Computed values

Task: estimate the r²SCAN+rVV10 result for KBiMgSe3 [P21/m].
Answer: atomic volume 30.6 A^3/atom

Task: estimate the r2SCAN meta-GGA result for tetragonal BaIrSi₃ [I4mm, #107].
Answer: atomic volume 19.4 A^3/atom

Task: estimate the HSE06 hybrid DFT result for TiNbMo5 [Fmm2].
Answer: atomic volume 15.8 A^3/atom

Q: What does r²SCAN+U give for triclinic Cs₂PuBr₄F₂ [P-1, #2]?
A: The atomic volume is 33.9 A^3/atom.

Q: What does TM give for Sr8RuIr3 [Pm-3m] (+1% uniaxial strain along [111])?
A: The atomic volume is 31.2 A^3/atom.

Task: estimate the r²SCAN+rVV10 result for monoclinic RaBiBS₄ [C2/m, #12].
Answer: atomic volume 25.8 A^3/atom

Q: What does r2SCAN meta-GGA give for monoclinic Sr₂Pt₂In₃ [C2/m, #12]?
A: The atomic volume is 24.8 A^3/atom.

Task: estimate the PBEsol+U result for BaMoBiO6 [P312].
Answer: atomic volume 16.5 A^3/atom

Task: estimate the r2SCAN meta-GGA result for orthorhombic SrCu₅As₂ [Immm, #71].
Answer: atomic volume 16.2 A^3/atom

Q: What does PET-OMAD-S (machine-learned potential) give for cubic BeRu₃Ti₄ [Im-3m, #229]?
A: The atomic volume is 13.8 A^3/atom.

Task: estimate the HSE06 hybrid DFT result for cubic IrRhZnAl [P-43m, #215].
Answer: atomic volume 13.3 A^3/atom

Q: What does r2SCAN meta-GGA give for rhombohedral Ti₈C₅ [R-3m, #166]?
A: The atomic volume is 12.4 A^3/atom.

Q: What does DFT (PBEsol) give for trigonal ScIn₅B₂N₈ [P3m1, #156]?
A: The atomic volume is 13.1 A^3/atom.

Q: What does HSEsol give for InAlNSb [P2221] (remark: doubtful: it relaxed to a cell whose proportions differ from the given one's by over 8%)?
A: The atomic volume is 20.1 A^3/atom.

Q: What does r²SCAN+rVV10 give for the random-alloy phase of Pb₀.₇₅₆Sn₀.₂₄₄Se [Fm-3m, #225]?
A: The atomic volume is 28.5 A^3/atom.

Q: What does HSE06 hybrid DFT give for monoclinic Rb₂Sn₂SbBi [Cm, #8]?
A: The atomic volume is 40.1 A^3/atom.